formula & space group & case & method & remark & result \\
\hline
Bi$_{6}$O$_{19}$Sr$_{4}$ & I23 & holes & HSE06 + spin-orbit coupling & The holes are so heavy that they may hop rather than move in bands, which the calculation assumes & 300 K Seebeck coefficient when doped to 1e+18 carriers per cubic centimeter 814 μV K⁻¹; 300 K Seebeck coefficient when doped to 1e+19 carriers per cubic centimeter 615 μV K⁻¹; 300 K Seebeck coefficient when doped to 1e+20 carriers per cubic centimeter 416 μV K⁻¹; 300 K Seebeck coefficient when doped to 1e+21 carriers per cubic centimeter 212 μV K⁻¹ \\
Sn2P2S6 & Pc & holes & HSE06 + spin-orbit coupling & - & 300 K Seebeck coefficient when doped to 1e+18 carriers per cubic centimeter 632 μV K⁻¹; 300 K Seebeck coefficient when doped to 1e+19 carriers per cubic centimeter 434 μV K⁻¹; 300 K Seebeck coefficient when doped to 1e+20 carriers per cubic centimeter 241 μV K⁻¹; 300 K Seebeck coefficient when doped to 1e+21 carriers per cubic centimeter 85 μV K⁻¹ \\
O$_{6}$TeY$_{2}$ & P2$_{1}$2$_{1}$2$_{1}$ & mobile electrons & HSE06 + spin-orbit coupling & - & 300 K Seebeck coefficient when doped to 1e+18 carriers per cubic centimeter -422 μV K⁻¹; 300 K Seebeck coefficient when doped to 1e+19 carriers per cubic centimeter -230 μV K⁻¹; 300 K Seebeck coefficient when doped to 1e+20 carriers per cubic centimeter -78 μV K⁻¹ \\
BiTb & Fm-3m & holes & r2SCAN + spin-orbit coupling & The undoped crystal's own electrons and holes change the coefficient by 10 μV/K or more up to 10²¹ per cm³ at 300 K, up to 10²¹ at 600 K and up to 10²¹ at 900 K, and the second set's often at heavier doping and lower temperature too. Those values, of which some even have their sign reversed, hang on the overlap, and on giving electrons and holes the same relaxation time. r2SCAN can close a real gap. In the DFT code and without spin-orbit coupling, HSE06 gives these bands no gap & 300 K Seebeck coefficient when doped to 1e+18 carriers per cubic centimeter -7 μV K⁻¹; 300 K Seebeck coefficient when doped to 1e+19 carriers per cubic centimeter -7 μV K⁻¹; 300 K Seebeck coefficient when doped to 1e+20 carriers per cubic centimeter -6 μV K⁻¹; 300 K Seebeck coefficient when doped to 1e+21 carriers per cubic centimeter 0 μV K⁻¹ \\
SrTa2O3(PO4)2 & R-3m & electrons & HSE06 + spin-orbit coupling & - & 300 K Seebeck coefficient when doped to 1e+18 carriers per cubic centimeter -498 μV K⁻¹; 300 K Seebeck coefficient when doped to 1e+19 carriers per cubic centimeter -302 μV K⁻¹; 300 K Seebeck coefficient when doped to 1e+20 carriers per cubic centimeter -125 μV K⁻¹; 300 K Seebeck coefficient when doped to 1e+21 carriers per cubic centimeter -76 μV K⁻¹ \\
CuIn$_{4}$S$_{8}$Sb & R3m & holes & HSE06 + spin-orbit coupling & - & 300 K Seebeck coefficient when doped to 1e+18 carriers per cubic centimeter 661 μV K⁻¹; 300 K Seebeck coefficient when doped to 1e+19 carriers per cubic centimeter 467 μV K⁻¹; 300 K Seebeck coefficient when doped to 1e+20 carriers per cubic centimeter 268 μV K⁻¹; 300 K Seebeck coefficient when doped to 1e+21 carriers per cubic centimeter 68 μV K⁻¹ \\
BaS$_{3}$Te & Pnma & mobile electrons & r2SCAN + spin-orbit coupling & - & 300 K Seebeck coefficient when doped to 1e+18 carriers per cubic centimeter -597 μV K⁻¹; 300 K Seebeck coefficient when doped to 1e+19 carriers per cubic centimeter -399 μV K⁻¹; 300 K Seebeck coefficient when doped to 1e+20 carriers per cubic centimeter -204 μV K⁻¹; 300 K Seebeck coefficient when doped to 1e+21 carriers per cubic centimeter -46 μV K⁻¹ \\
As$_{4}$Hg$_{2}$SiSn & I-4 & mobile electrons & r2SCAN + spin-orbit coupling & The undoped crystal's own electrons and holes change the coefficient by 10 μV/K or more up to 10¹⁸ per cm³ at 300 K, up to 10¹⁸ at 600 K and up to 10¹⁹ at 900 K, and the second set's often at heavier doping and lower temperature too. Those values hang on the gap, and on giving electrons and holes the same relaxation time. r2SCAN usually makes a gap too narrow & 300 K Seebeck coefficient when doped to 1e+18 carriers per cubic centimeter -78 μV K⁻¹; 300 K Seebeck coefficient when doped to 1e+19 carriers per cubic centimeter -39 μV K⁻¹ \\
CoCuPtS$_{4}$ & Imma & holes & r2SCAN + spin-orbit coupling & The undoped crystal's own electrons and holes change the coefficient by 10 μV/K or more up to 10¹⁹ per cm³ at 600 K and up to 10²⁰ at 900 K, and the second set's often at heavier doping and lower temperature too. Those values, of which some even have their sign reversed, hang on the gap, and on giving electrons and holes the same relaxation time. r2SCAN usually makes a gap too narrow. HSE06 gives these bands a gap of 1.16 eV & 300 K Seebeck coefficient when doped to 1e+18 carriers per cubic centimeter 660 μV K⁻¹; 300 K Seebeck coefficient when doped to 1e+19 carriers per cubic centimeter 462 μV K⁻¹; 300 K Seebeck coefficient when doped to 1e+20 carriers per cubic centimeter 276 μV K⁻¹; 300 K Seebeck coefficient when doped to 1e+21 carriers per cubic centimeter 139 μV K⁻¹ \\
MoO$_{12}$Sc$_{6}$ & R-3 & holes & r2SCAN + spin-orbit coupling & - & 300 K Seebeck coefficient when doped to 1e+18 carriers per cubic centimeter 694 μV K⁻¹; 300 K Seebeck coefficient when doped to 1e+19 carriers per cubic centimeter 497 μV K⁻¹; 300 K Seebeck coefficient when doped to 1e+20 carriers per cubic centimeter 308 μV K⁻¹; 300 K Seebeck coefficient when doped to 1e+21 carriers per cubic centimeter 144 μV K⁻¹ \\
Ir$_{3}$ScSi$_{7}$ & R-3c & holes & HSE06 + spin-orbit coupling & - & 300 K Seebeck coefficient when doped to 1e+18 carriers per cubic centimeter -38 μV K⁻¹; 300 K Seebeck coefficient when doped to 1e+19 carriers per cubic centimeter -11 μV K⁻¹; 300 K Seebeck coefficient when doped to 1e+20 carriers per cubic centimeter 37 μV K⁻¹ \\
Ba3Ge2B6O16 & P-1 & electrons & r2SCAN + spin-orbit coupling & - & 300 K Seebeck coefficient when doped to 1e+18 carriers per cubic centimeter -437 μV K⁻¹; 300 K Seebeck coefficient when doped to 1e+19 carriers per cubic centimeter -244 μV K⁻¹; 300 K Seebeck coefficient when doped to 1e+20 carriers per cubic centimeter -87 μV K⁻¹; 300 K Seebeck coefficient when doped to 1e+21 carriers per cubic centimeter -18 μV K⁻¹ \\